Simulation summary

MnFe7 (Im-3m) / MEAM (force field) / polycrystalline shear modulus in the Voigt-Reuss-Hill approximation 84.42 GPa / Young's modulus E in the Hill approximation 217.2 GPa / elastic stiffness constant C11 237.3 GPa / elastic stiffness constant C12 135.2 GPa / elastic stiffness constant C44 118.2 GPa / Poisson's ratio (Hill) 0.286
Sr2La2MgMnO8 (Pmm2) / hybrid DFT (HSE06) / computed bandgap 3.8 eV